r²SCAN+U gives FeInF6 [P-31c] a high-frequency edge of the phonon DOS of 626 cm-1, a highest LO phonon frequency at Γ of 625 cm-1, an average phonon frequency of 282 cm-1, an equivalent Debye temperature for the first phonon frequency moment of 540 K, a largest gap in the vibrational density of states (VDOS) of 52 cm-1 and a zero-point energy (ZPE) of 52.4 meV atom⁻¹. r²SCAN gives ZnCrIrO6 [P42nm] (remark: may be too low, without LO-TO splitting) a high-frequency edge of the phonon DOS of 715 cm-1. r²SCAN predicts that Ag6IrF12 [R-3] (remark: may be too low, without LO-TO splitting) has a high-frequency edge of the phonon DOS of 554 cm-1. r²SCAN predicts that monoclinic LiHoO$_{2}$ [P2$_{1}$/c] has a high-frequency edge of the phonon DOS of 707 cm-1, a highest LO phonon frequency at Γ of 707 cm-1, an average phonon frequency of 335 cm-1, an equivalent Debye temperature for the first phonon frequency moment of 643 K, a largest gap in the vibrational density of states (VDOS) of 0 cm-1 and a zero-point energy (ZPE) of 62.4 meV atom⁻¹. r²SCAN predicts that monoclinic KCu$_{3}$S$_{2}$ [C2/m] has a high-frequency edge of the phonon DOS of 328 cm-1, an average phonon frequency of 153 cm-1, an equivalent Debye temperature for the first phonon frequency moment of 294 K, a largest gap in the vibrational density of states (VDOS) of 14 cm-1, a zero-point energy (ZPE) of 28.5 meV atom⁻¹ and a gravimetric heat capacity at constant volume (298 K) of 0.481 J g⁻¹ K⁻¹. When Al2SiO5 (sillimanite, Pnma) is measured, the Debye temperature is 772 K (from elastic constants). r²SCAN gives kyanite (Al$_{2}$SiO$_{5}$) a high-frequency edge of the phonon DOS of 1094 cm-1, a highest LO phonon frequency at Γ of 1093 cm-1, an average phonon frequency of 529 cm-1, an equivalent Debye temperature for the first phonon frequency moment of 1015 K, a largest gap in the vibrational density of states (VDOS) of 96 cm-1 and a zero-point energy (ZPE) of 98.4 meV atom⁻¹. r²SCAN predicts that monoclinic Y$_{2}$BiO$_{5}$ [P2$_{1}$/c] (remark: has imaginary modes; may be too low, without LO-TO splitting) has a high-frequency edge of the phonon DOS of 619 cm-1. r²SCAN gives tetragonal SrTaO$_{3}$ [P4/mbm] (remark: has imaginary modes; may be too low, without LO-TO splitting) a high-frequency edge of the phonon DOS of 767 cm-1.